Calculations on Pb substituting for Na in CsNa2H3 [Immm] (1 in 18) with PBEsol yield a total spin moment m_s of the cell of 1 μ_B and a maximum site-projected spin moment of 0.067 μ_B.